GeSe (R-3m), holes by HSE06 with spin–orbit coupling -> thermopower S with 1e+18 carriers/cm³ at 900 K -86 μV K⁻¹, thermopower S with 1e+19 carriers/cm³ at 900 K -35 μV K⁻¹, thermopower S with 1e+20 carriers/cm³ at 900 K 152 μV K⁻¹
GaSb<sub>3</sub>SnZn (Imm2), electrons as charge carriers by r2SCAN with spin–orbit coupling (remark: The undoped crystal's own electrons and holes change the coefficient by 10 μV/K or more up to 10¹⁹ per cm³ at 300 K, up to 10¹⁹ at 600 K and up to 10²⁰ at 900 K, and the second set's often at heavier doping and lower temperature too. Those values hang on the gap, and on giving electrons and holes the same relaxation time. r2SCAN can close a real gap) -> thermopower S with 1e+18 carriers/cm³ at 900 K -98 μV K⁻¹, thermopower S with 1e+19 carriers/cm³ at 900 K -117 μV K⁻¹, thermopower S with 1e+20 carriers/cm³ at 900 K -157 μV K⁻¹, thermopower S with 1e+21 carriers/cm³ at 900 K -61 μV K⁻¹
double perovskite Ca<sub>2</sub>MgO<sub>6</sub>Te, electrons as charge carriers by HSE06 with spin–orbit coupling -> thermopower S with 1e+18 carriers/cm³ at 900 K -558 μV K⁻¹, thermopower S with 1e+19 carriers/cm³ at 900 K -361 μV K⁻¹, thermopower S with 1e+20 carriers/cm³ at 900 K -177 μV K⁻¹
Ba<sub>4</sub>F<sub>10</sub>Sr (I4/m), electrons as charge carriers by r2SCAN with spin–orbit coupling -> thermopower S with 1e+18 carriers/cm³ at 900 K -565 μV K⁻¹, thermopower S with 1e+19 carriers/cm³ at 900 K -368 μV K⁻¹, thermopower S with 1e+20 carriers/cm³ at 900 K -187 μV K⁻¹, thermopower S with 1e+21 carriers/cm³ at 900 K -84 μV K⁻¹
NaCl-type CsH, electrons as charge carriers by HSE06 with spin–orbit coupling -> thermopower S with 1e+18 carriers/cm³ at 900 K -657 μV K⁻¹, thermopower S with 1e+19 carriers/cm³ at 900 K -459 μV K⁻¹, thermopower S with 1e+20 carriers/cm³ at 900 K -265 μV K⁻¹, thermopower S with 1e+21 carriers/cm³ at 900 K -101 μV K⁻¹
orthorhombic AlCl4Tl (Pnma, orthorhombic), electrons in the conduction band by r2SCAN with spin–orbit coupling -> thermopower S with 1e+18 carriers/cm³ at 900 K -754 μV K⁻¹, thermopower S with 1e+19 carriers/cm³ at 900 K -556 μV K⁻¹, thermopower S with 1e+20 carriers/cm³ at 900 K -357 μV K⁻¹, thermopower S with 1e+21 carriers/cm³ at 900 K -151 μV K⁻¹
Ni<sub>4</sub>Sb<sub>4</sub>TiZr<sub>2</sub> (I-42m), holes by r2SCAN with spin–orbit coupling (remark: The undoped crystal's own electrons and holes change the coefficient by 10 μV/K or more up to 10¹⁸ per cm³ at 600 K and up to 10¹⁹ at 900 K, and the second set's often at heavier doping and lower temperature too. Those values, of which some even have their sign reversed, hang on the gap, and on giving electrons and holes the same relaxation time. HSE06 gives these bands a gap of 0.69 eV) -> thermopower S with 1e+18 carriers/cm³ at 900 K -30 μV K⁻¹, thermopower S with 1e+19 carriers/cm³ at 900 K 218 μV K⁻¹, thermopower S with 1e+20 carriers/cm³ at 900 K 321 μV K⁻¹, thermopower S with 1e+21 carriers/cm³ at 900 K 162 μV K⁻¹
HgP2 (P63/mmc), holes by HSE06 with spin–orbit coupling -> thermopower S with 1e+18 carriers/cm³ at 900 K -82 μV K⁻¹, thermopower S with 1e+19 carriers/cm³ at 900 K 66 μV K⁻¹, thermopower S with 1e+20 carriers/cm³ at 900 K 200 μV K⁻¹, thermopower S with 1e+21 carriers/cm³ at 900 K 146 μV K⁻¹
Ge3TeSe2 (P3m1), holes by r2SCAN with spin–orbit coupling (remark: The undoped crystal's own electrons and holes change the coefficient by 10 μV/K or more up to 10¹⁸ per cm³ at 600 K and up to 10¹⁹ at 900 K, and the second set's often at heavier doping and lower temperature too. Those values, of which some even have their sign reversed, hang on the gap, and on giving electrons and holes the same relaxation time. r2SCAN usually makes a gap too narrow. HSE06 gives these bands a gap of 0.55 eV) -> thermopower S with 1e+18 carriers/cm³ at 900 K -48 μV K⁻¹, thermopower S with 1e+19 carriers/cm³ at 900 K 188 μV K⁻¹, thermopower S with 1e+20 carriers/cm³ at 900 K 252 μV K⁻¹, thermopower S with 1e+21 carriers/cm³ at 900 K 105 μV K⁻¹
Sr3B2S6 (C2/c), holes by r2SCAN with spin–orbit coupling -> thermopower S with 1e+18 carriers/cm³ at 900 K 734 μV K⁻¹, thermopower S with 1e+19 carriers/cm³ at 900 K 535 μV K⁻¹, thermopower S with 1e+20 carriers/cm³ at 900 K 337 μV K⁻¹, thermopower S with 1e+21 carriers/cm³ at 900 K 141 μV K⁻¹
CuP<sub>3</sub>Si<sub>2</sub> (Cc), holes by r2SCAN with spin–orbit coupling (remark: The undoped crystal's own electrons and holes change the coefficient by 10 μV/K or more up to 10¹⁸ per cm³ at 600 K and up to 10¹⁹ at 900 K, and the second set's often at heavier doping and lower temperature too. Those values, of which some even have their sign reversed, hang on the gap, and on giving electrons and holes the same relaxation time. r2SCAN usually makes a gap too narrow. HSE06 gives these bands a gap of 0.98 eV) -> thermopower S with 1e+18 carriers/cm³ at 900 K -59 μV K⁻¹, thermopower S with 1e+19 carriers/cm³ at 900 K 193 μV K⁻¹, thermopower S with 1e+20 carriers/cm³ at 900 K 270 μV K⁻¹, thermopower S with 1e+21 carriers/cm³ at 900 K 98 μV K⁻¹
Bi3W2SbO12 (P1), electrons by r2SCAN with spin–orbit coupling -> thermopower S with 1e+18 carriers/cm³ at 900 K -663 μV K⁻¹, thermopower S with 1e+19 carriers/cm³ at 900 K -465 μV K⁻¹, thermopower S with 1e+20 carriers/cm³ at 900 K -269 μV K⁻¹, thermopower S with 1e+21 carriers/cm³ at 900 K -93 μV K⁻¹